First-principles data

When C49 ZrSi$_{2}$ is calculated with GGA-PBE, the unit cell volume is 201.6 Å³ and the number of formula units Z is 4.
When Sc$_{4}$Se$_{3}$S (Pm$\bar{3}$m, No. 221) is calculated with PET-OMAD-S (machine-learned potential), the unit cell volume is 152.3 Å³ and the number of formula units Z is 1.
We ran PBE+D3(BJ) on γ-InSe (R3m, No. 160) and found that its unit cell volume (hexagonal axes) is 351.6 Å³ and its number of formula units Z is 6.
We ran r2SCAN+rVV10 on B3 BeTe and found that its unit cell volume is 179.1 Å³ and its number of formula units Z is 4.